Calculated properties

GaAlO3 (R3m), at 0.5 GPa by HSE06+BSE => refractive index at 589 nm with excitons 1.958
orthorhombic ordered Ba0.25Ca0.75O (Cmmm, #65), under 4.5 GPa by HSE06+BSE => refractive index at 589 nm with excitons 2.019
orthorhombic RbBeBr3 (Cmc2_1, #36) by G0W0+BSE => refractive index at 589 nm with excitons 1.766